Computed values

With r2SCAN+D3(BJ), we obtain for Al2 Ge1 in No. 164 a cell volume of 56.61 Å³, a number of formula units Z of 1 and a volume per atom of 18.87 Å³.
With r2SCAN, we obtain for Cs1 K5 O9 Ru2 in No. 62 a cell volume of 1271 Å³ and a number of formula units Z of 4.
With LDA, we obtain for Al1 Nb1 Ni1 Ru1 in No. 119 a cell volume (Z = 2) of 107.8 Å³.
With PET-MAD-S 1.6 (machine-learned potential), we obtain for Al2 Cu4 In1 Sc1 Se8 in No. 38 a cell volume (Z = 2) of 733.8 Å³.
Calculations on Ge1 Mg2 O4 in No. 36 with PBEsol yield a cell volume (Z = 4) of 264.0 Å³.
With MACE-MPA-0 (machine-learned potential), we obtain for Au1 Cu3 In2 in No. 38 a cell volume (12 atoms) of 196.7 Å³.
Calculations on Li1 Se1 Te1 Y1 in No. 160 with SevenNet-0 (machine-learned potential) yield a cell volume (hexagonal axes) of 311.1 Å³ and a number of atoms in the cell of 12.
Calculations on O9 Ta2 V4 in No. 2 with r2SCAN+U yield a cell volume of 335.1 Å³ and a number of formula units Z of 2.
With HSEsol, we obtain for F9 Fe1 Ga2 in No. 165 a cell volume (24 atoms) of 290.6 Å³.
Calculations on C2 Ta1 V1 in No. 123 with MACE-MPA-0 (machine-learned potential) yield a cell volume of 40.79 Å³, a number of atoms in the cell of 4 and a volume per atom of 10.20 Å³.
With r2SCAN+rVV10, we obtain for Fe1 N6 P3 in No. 72 a cell volume of 419.6 Å³ and a number of formula units Z of 4.
With r2SCAN, we obtain for Al5 Bi3 Se3 in No. 25 a cell volume (Z = 1) of 331.1 Å³.